Computed values

r2SCAN+rVV10 predicts that F3OSb (space group P-1) (temp. 300 K) has a median free path (heat carriers) of 19 nm, a median speed (heat carriers) of 1.8 km/s and a median lifetime (heat carriers) of 10 ps.
Boltzmann equation in r2SCAN predicts that AlBa3LaO8Si (space group Pc) (temperature: 300) has a mean lattice thermal conductivity at 300 K by the Boltzmann equation in r2SCAN of 1.03 W/(m K), a lattice thermal conductivity in its worst direction at 300 K by the Boltzmann equation in r2SCAN of 0.87 W/(m K), a ratio of the best direction's lattice thermal conductivity to the worst's at 300 K by the Boltzmann equation in r2SCAN of 1.35, a mean width of the phonons, as a share of their frequency, in r2SCAN at 300 K of 4.7 % and a share of the lattice thermal conductivity that is tunnelling between modes at 300 K by the Boltzmann equation in r2SCAN of 37.61 %.
r2SCAN + SOC predicts that hole carriers in orthorhombic silicon diphosphide (space group Pbam) has a highest power factor over relaxation time (300 K) of 7.9 ×10¹⁰ W/(m K² s), a highest power factor over relaxation time (600 K) of 17 ×10¹⁰ W/(m K² s) and a highest power factor over relaxation time (900 K) of 27 ×10¹⁰ W/(m K² s).
r2SCAN with HSE06 band edges gives an interstitial H atom in Hf7O16Zr (space group P1) (Δμ at the growth limit of lowest defect ΔH_f) a formation energy with Fermi level at valence band top (charge +1) of -1.78 eV and a formation energy with Fermi level at valence band top (charge -1) of 5.96 eV.